| formula | space group | functional | result |
|---|---|---|---|
| ZrB6 | Pm-3m | r²SCAN | unit cell volume (Z = 1) 67.06 Å³; volume per atom 9.580 Å³ |
| Ti2Co5NiAl4 | I4/mmm | r²SCAN | volume of the unit cell (Z = 2) 286.2 Å³ |
| Hf3Se9TeTi2 | P3m1 | rev-vdW-DF2 | conventional cell volume 361.3 Å³; number of formula units Z 1; volume per atom 24.09 Å³ |
| AgPt | P4/nmm | CHGNet 0.3.0 (machine-learned potential) | unit cell volume (4 atoms) 66.77 Å³ |